Calculated properties

r2SCAN meta-GGA run on YRh2GaSi [P4/nmm], Zr at the Y position, 1 in 8 (remark: doubtful) finished: substitution energy = 0.91 eV
r²SCAN+D4 run on Mg3Cd3Se5Te [P3m1], P at the Se position (site 5 of 5), 1 in 20 finished: substitution energy = 3.02 eV
MACE-MPA-0 (machine-learned potential) run on CaCu2O3 [Pmmn], Sc at the Ca position, 1 in 8 finished: substitution energy = -1.68 eV
GGA-PBEsol run on BaPtZn [P63/mmc], La at the Ba position, 1 in 8 finished: substitution energy = -0.34 eV
HSE06 hybrid DFT run on VCo2Ga3 [P4/mmm], Hg at the Ga position (13-fold site), 1 in 12 finished: substitution energy = 1.63 eV
MACE-MPA-0 (machine-learned potential) run on Sr2NiGe [R3m], Si at the Ge position, 1 in 7 finished: substitution energy = 0.12 eV
r²SCAN+SOC run on ordered In0.4Ga0.4Al0.2Sb [I-4m2], Zn at the Ga position, 1 in 6 (remark: doubtful: it includes the strain energy of another functional's geometry) finished: substitution energy = 0.44 eV
HSE06+D3(BJ) run on TaW3Se6Te2 [P3m1], As at the Te position (next to 3 Ta), 1 in 6 finished: substitution energy = 0.66 eV
SG4 run on Ti3Ni2Au3 [P-62m], Hg at the Au position, 1 in 9 (remark: doubtful: it includes the strain energy of another functional's geometry) finished: substitution energy = 0.57 eV
HSE06 hybrid DFT run on CeNi2Al3 [P6/mmm], Lu at the Ce position, 1 in 6 (remark: doubtful: it includes the strain energy of another functional's geometry) finished: substitution energy = 0.09 eV
GGA-PBEsol run on V2Mn3Al [P4/mmm], Ni at the Mn position (next to 6 Mn and 8 V), 1 in 12 finished: substitution energy = 0.43 eV
GAM run on HPbSeBr [C2/m], I at the Br position, 1 in 6 (remark: doubtful: it includes the strain energy of another functional's geometry) finished: substitution energy = 0.44 eV
r²SCAN+D3(BJ)+SOC run on TiSn3S4Se4 [Pm], Al at the Sn position (site 3 of 3), 1 in 6 (remark: doubtful: it includes the strain energy of another functional's geometry) finished: substitution energy = -0.72 eV
PET-OMat-S (machine-learned potential) run on Sr2CrN3 [P-1], Ba substituting for Sr (site 1 of 2), 1 in 12 finished: substitution energy = 0.52 eV
MACE-MPA-0 (machine-learned potential) run on 2H-TaSe2 [P63/mmc], I substituting for Se, 1 in 16 (remark: doubtful: it includes the strain energy of another functional's geometry) finished: substitution energy = 0.45 eV
r²SCAN+rVV10 run on stannite Cu2HgSiTe4, Pb at the Si position, 1 in 4 finished: substitution energy = 0.27 eV
r2SCAN meta-GGA run on delta-Pd2Al3, Tl at the Al position (11-fold site), 1 in 27 finished: substitution energy = 1.66 eV
r2SCAN meta-GGA run on Ba2ScIrO6 [Fm-3m], Br at the O position, 1 in 18 finished: substitution energy = 3.77 eV
r²SCAN+rVV10 run on AlSb, Cu at the Al position, 1 in 27 finished: substitution energy = 1.80 eV
HSE06 hybrid DFT run on YPd5Ga [P4/mmm], Sn at the Ga position, 1 in 4 finished: substitution energy = 0.03 eV
r²SCAN+rVV10 run on ordered Sc0.4Ga0.2Al0.4N [R3m], Hg at the Al position (site 2 of 2), 1 in 8 finished: substitution energy = 7.97 eV
GGA-PBEsol run on wurtz-stannite MgCu2SiSe4, Be at the Cu position, 1 in 8 finished: substitution energy = 0.58 eV
r²SCAN+SOC run on AuAl [Cmcm], In at the Al position, 1 in 12 finished: substitution energy = 0.53 eV
GGA-PBEsol run on Ti5Si3 [P63/mcm], Bi substituting for Si, 1 in 18 finished: substitution energy = 2.17 eV